Calculated properties

ZrCr3N4 [R-3m] by PBE => volume of the conventional unit cell (hexagonal axes, Z = 3) 234.8 Å³
PtNiGeSi [Pmn2_1] by PET-OMat-S (machine-learned potential) => volume of the conventional unit cell (8 atoms) 116.9 Å³
tetragonal double perovskite Sr2CdWO6 by HSE06 => volume of the conventional unit cell 272.4 Å³, number of atoms in the cell 20
Au2CuAl3 [P-3m1] by EAM (force field) => volume of the conventional unit cell (6 atoms) 99.70 Å³
Cr4CoGaSi2 [I4/mcm] by r2SCAN => volume of the conventional unit cell (32 atoms) 413.1 Å³
Zn2Mn2S3Te [Pm] by HSEsol => volume of the conventional unit cell (8 atoms) 171.3 Å³, volume per atom 21.41 Å³
Fe2Pt [I4_1/amd] by r2SCAN => volume of the conventional unit cell (Z = 8) 321.1 Å³
W2Mo2SSe7 [P3m1] by GFN1-xTB (tight binding) => volume of the conventional unit cell (12 atoms) 228.2 Å³, volume per atom 19.02 Å³
TaNbPd6 [P-6m2] by LAK => volume of the conventional unit cell (8 atoms) 129.9 Å³
CsNa2Bi [Fm-3m] by SevenNet-l3i5 (machine-learned potential) => volume of the conventional unit cell (16 atoms) 560.3 Å³
LaLuSbTe [R3m] by MS1 => volume of the conventional unit cell (hexagonal axes, 12 atoms) 367.6 Å³, volume per atom 30.63 Å³
Li2PdH4 [I4/mmm] by PBE => volume of the conventional unit cell 132.5 Å³, number of formula units Z 2
half-Heusler TbNiSb [F-43m] by r2SCAN => volume of the conventional unit cell (12 atoms) 254.0 Å³, volume per atom 21.17 Å³
BaY2Te4 [Pnma] by HSE06 => volume of the conventional unit cell 998.2 Å³, number of atoms in the cell 28
TlNi3O6 [C2/m] by r²SCAN+U => volume of the conventional unit cell (20 atoms) 235.2 Å³
Ta2MoCO2 [Pm] by r2SCAN => volume of the conventional unit cell 69.98 Å³, number of atoms in the cell 6, volume per atom 11.66 Å³
K3LiPu2O6 [C2/m] by r2SCAN => volume of the conventional unit cell 381.6 Å³, number of formula units Z 2, volume per atom 15.90 Å³
Rb2AgF4 [Cmce] by r2SCAN => volume of the conventional unit cell 539.0 Å³, number of atoms in the cell 28, volume per atom 19.25 Å³
GeSi2 [P3m1] by HISS => volume of the conventional unit cell (Z = 4) 248.1 Å³, volume per atom 20.67 Å³
Sc6Ru5Sn [Immm] by r²SCAN+D3(BJ) => volume of the conventional unit cell (24 atoms) 404.6 Å³
KAg2TaS4 [I-42m] by r²SCAN+rVV10 => volume of the conventional unit cell 352.3 Å³, number of atoms in the cell 16
CaAu2Ge2 [P4/nmm] by LDA => volume of the conventional unit cell 196.2 Å³, number of atoms in the cell 10
O3-NaScO2 [R-3m] by PBEsol => volume of the conventional unit cell (hexagonal axes, Z = 3) 139.5 Å³
Ca4NiCu3 [Pmm2] by PBEsol => volume of the conventional unit cell 178.5 Å³, number of atoms in the cell 8, volume per atom 22.31 Å³